Simulation summary

HSE06 + SOC run on Sr3Ge2N2 in P2_1/m, monoclinic finished: Seebeck coeff. (intrinsic, 3rd most conductive direction, 300 K) = -1 uV/K, Seebeck coeff. (intrinsic, 3rd most conductive direction, 600 K) = -2 uV/K, Seebeck coeff. (intrinsic, 3rd most conductive direction, 900 K) = -2 uV/K